| crystal | symmetry | system | method | remark | result |
|---|---|---|---|---|---|
| substitutional B on the Si site at the C49-TiSi$_{2}$(010)/Si(001) interface | - | 1.69 × 10¹⁴ atoms per square centimeter | r²SCAN | another sort of site lies lower; the contact is strongly strained; the reference site may not be converged; an idealized interface; this method failed its lab check | E$_{seg}$ (from bulk Si) -0.58 eV; ΔE$_{seg}$ from C49-TiSi$_{2}$ 0.46 eV; energy of the impurity in bulk C49-TiSi$_{2}$ with respect to bulk silicon -1.04 eV |
| LaTaO4 | Cmc21 | - | r²SCAN | - | stiffness coefficient c$_{44}$ 58.6 GPa; stiffness coefficient c$_{55}$ 105 GPa; stiffness coefficient c$_{66}$ 57.9 GPa |